Calculated properties

When orthorhombic AgPdCrO<sub>4</sub> (space group Pnma) is calculated with r²SCAN+U, the cell volume per atom is 10.8 Å³/atom.

When monoclinic W<sub>2</sub>ReSSe<sub>5</sub> (space group Cm) is calculated with r²SCAN+D3(BJ), the cell volume per atom is 19.9 Å³/atom.

We ran r2SCAN meta-GGA on hexagonal BaCu(CO<sub>3</sub>)F<sub>2</sub> (space group P6<sub>3</sub>/m) and found that its modulus of rigidity (G) is 35.9 GPa, its Young's modulus of elasticity is 92.4 GPa, its Poisson's ratio is 0.29, its density is 5.01 g/cc, its modulus of hydrostatic compression is 70.9 GPa and its universal anisotropy is 0.14.

When cubic Hf<sub>6</sub>AuGa (space group Pm-3) is calculated with r2SCAN meta-GGA (remark: metallic, and in good metals electrons carry most of the heat), the K/μ is 1.79, the longitudinal sound velocity v<sub>L</sub> is 3.94 km s⁻¹, the transverse elastic wave velocity v<sub>t</sub> is 2.23 km s⁻¹, the average sound speed v<sub>avg</sub> is 2.48 km s⁻¹, the Debye temperature is 272 K and the minimum lattice thermal conductivity κ<sub>min</sub> is 0.63 W m-1 K-1.